HSE06 run on BaZr(BO3)2 (space group R-3c) finished: cell volume V (hexagonal axes) = 791.4 Å³, number of atoms in the cell = 60, volume per atom = 13.19 Å³